Simulation summary

formula; symmetry; functional; remark; magnetic moment [μB/formula unit]
BaSrF4; P4/mmm; r2SCAN meta-GGA; -; 0.00
Sc3Zr4MoN8; I4/mmm; r2SCAN meta-GGA; the magnetic order is undecided; 0.95
LaSCl (lanthanum sulfide chloride); Pnma; r2SCAN meta-GGA; -; 0.00
WMoSi4; P4/mmm; r2SCAN meta-GGA; -; 0.00
ZnGa8V7O24; P-3m1; HSE06 hybrid DFT; the magnetic order is undecided; 13.00
FeIr5Al4; P4/mmm; r2SCAN meta-GGA; -; 4.32
Ag2CoMnO4; I-4m2; LAK; another spin order may be lower; 7.62
Zr2Ta2Os7Ga3; R-3m; r2SCAN meta-GGA; -; 0.00
V2MnFe; Fm-3m; WC; doubtful; 0.89
VMnAl2; P4/mmm; HISS; another spin order may be lower; 3.95
Ca2YRuO6; P1; r2SCAN meta-GGA; -; 0.00
SrCaScRuO6; R3; HSE03; another spin order may be lower; 3.0
MgTi3Zn6; P21/m; r2SCAN meta-GGA; -; 0.00
BaCaMg; I4mm; r2SCAN meta-GGA; the magnetic order is undecided; 0.1
Fe2(SeO3)3 (ferric selenite); P63/m; revPBE+D3; "D3 may have made this false; in its own antiferromagnetic order"; 0.00
PdBeSi; F-43m; DFT (PBEsol); -; 0.00
Fe2Ni9Cu; P4/mmm; DFT-LDA; -; 10.40
GdMoO4; I41/amd; r2SCAN+U; -; 0.00
UNi2As2; P4/nmm; r2SCAN meta-GGA; other calculations of this phase find no net moment; 2.46
MgSi; P21/m; DFT-LDA; -; 0.00
Gd2Te3 (gadolinium(III) telluride); P-4m2; r2SCAN meta-GGA; -; 0.00
Ag2Se (silver selenide); P4/nmm; r2SCAN+D4; -; 0.00
Sc6RuAl; I4/mmm; r2SCAN meta-GGA; -; 0.00
TaW2C2; R-3m; r2SCAN meta-GGA; -; 0.00